At the r²SCAN+rVV10 level, a (20-1) slab of Sc<sub>2</sub>YTe<sub>4</sub> in C2/m (terminated by Te over Sc) shows a work function of 4.01 eV.